Computed values

We ran r2SCAN on Zr2Ti3Cu2 (space group R3m) and found that its plasma energy is 2.18 eV, its root-mean-square Fermi velocity is 2.18 ×10⁵ m/s, its ρλ is 24.4 ×10⁻¹⁶ Ω m², its minimum plasma frequency is 2.15 eV, its maximum plasma frequency is 2.24 eV and its resistivity scaling figure of merit ρλ for the best axis is 24.2 ×10⁻¹⁶ Ω m². When Ag2MnInSe4 (space group I-4) is calculated with r²SCAN+rVV10, the plasma energy is 2.14 eV, the root-mean-square Fermi velocity is 3.24 ×10⁵ m/s, the ρλ is 40.2 ×10⁻¹⁶ Ω m², the minimum plasma frequency is 2.11 eV, the maximum plasma frequency is 2.20 eV and the resistivity scaling figure of merit ρλ for the best axis is 39.5 ×10⁻¹⁶ Ω m². When Ca1 Pd1 Pt1 Y1 (space group Amm2, No. 38) is calculated with r2SCAN, the plasma energy is 4.16 eV, the root-mean-square Fermi velocity is 5.94 ×10⁵ m/s, the ρλ is 17.8 ×10⁻¹⁶ Ω m², the minimum plasma frequency is 3.50 eV, the maximum plasma frequency is 4.85 eV and the resistivity scaling figure of merit ρλ for the best axis is 13.6 ×10⁻¹⁶ Ω m². When Pt1 S4 Sb1 (space group C2/m, No. 12) is calculated with r²SCAN+rVV10, the plasma energy is 2.00 eV, the root-mean-square Fermi velocity is 2.20 ×10⁵ m/s, the ρλ is 28.2 ×10⁻¹⁶ Ω m², the minimum plasma frequency is 1.36 eV, the maximum plasma frequency is 2.28 eV and the resistivity scaling figure of merit ρλ for the best axis is 21.8 ×10⁻¹⁶ Ω m². When Y2Pt4In3Ge (space group P-4m2) is calculated with r2SCAN, the plasma energy is 3.81 eV, the root-mean-square Fermi velocity is 6.21 ×10⁵ m/s, the ρλ is 21.8 ×10⁻¹⁶ Ω m², the minimum plasma frequency is 2.30 eV, the maximum plasma frequency is 4.37 eV and the resistivity scaling figure of merit ρλ for the best axis is 16.4 ×10⁻¹⁶ Ω m². When Al1 Ir4 Sc3 (space group Pmmm, No. 47) is calculated with r2SCAN, the plasma energy is 1.84 eV, the root-mean-square Fermi velocity is 4.71 ×10⁵ m/s, the ρλ is 78.4 ×10⁻¹⁶ Ω m², the minimum plasma frequency is 1.49 eV, the maximum plasma frequency is 2.32 eV and the resistivity scaling figure of merit ρλ for the best axis is 50.3 ×10⁻¹⁶ Ω m². When TiZn2Ga (space group P4/mmm) is calculated with r2SCAN, the plasma energy is 4.80 eV, the root-mean-square Fermi velocity is 6.10 ×10⁵ m/s, the ρλ is 14.2 ×10⁻¹⁶ Ω m², the minimum plasma frequency is 4.36 eV, the maximum plasma frequency is 5.00 eV and the resistivity scaling figure of merit ρλ for the best axis is 13.1 ×10⁻¹⁶ Ω m². When Ag3In (space group C2/m) is calculated with r2SCAN, the plasma energy is 8.05 eV, the root-mean-square Fermi velocity is 13.1 ×10⁵ m/s, the ρλ is 10.3 ×10⁻¹⁶ Ω m², the minimum plasma frequency is 7.66 eV, the maximum plasma frequency is 8.29 eV and the resistivity scaling figure of merit ρλ for the best axis is 9.61 ×10⁻¹⁶ Ω m². We ran r2SCAN on Au5 Ca4 Cu2 (space group P2/m, No. 10) and found that its plasma energy is 4.34 eV, its root-mean-square Fermi velocity is 6.98 ×10⁵ m/s, its ρλ is 19.6 ×10⁻¹⁶ Ω m², its minimum plasma frequency is 4.00 eV, its maximum plasma frequency is 4.59 eV and its resistivity scaling figure of merit ρλ for the best axis is 17.5 ×10⁻¹⁶ Ω m². We ran r2SCAN on FeNi3Al (space group C2/m) and found that its plasma energy is 4.48 eV, its root-mean-square Fermi velocity is 3.29 ×10⁵ m/s, its ρλ is 11.2 ×10⁻¹⁶ Ω m², its minimum plasma frequency is 3.96 eV, its maximum plasma frequency is 4.80 eV and its resistivity scaling figure of merit ρλ for the best axis is 8.95 ×10⁻¹⁶ Ω m². We ran r2SCAN on ZrPt2Zn (space group Pmmn) and found that its plasma energy is 4.45 eV, its root-mean-square Fermi velocity is 6.06 ×10⁵ m/s, its ρλ is 15.9 ×10⁻¹⁶ Ω m², its minimum plasma frequency is 3.69 eV, its maximum plasma frequency is 5.17 eV and its resistivity scaling figure of merit ρλ for the best axis is 12.0 ×10⁻¹⁶ Ω m². When Al6 Ca1 Pt3 (space group P2_1/m, No. 11) is calculated with r2SCAN, the plasma energy is 3.96 eV, the root-mean-square Fermi velocity is 6.24 ×10⁵ m/s, the ρλ is 20.8 ×10⁻¹⁶ Ω m², the minimum plasma frequency is 2.94 eV, the maximum plasma frequency is 5.08 eV and the resistivity scaling figure of merit ρλ for the best axis is 13.3 ×10⁻¹⁶ Ω m².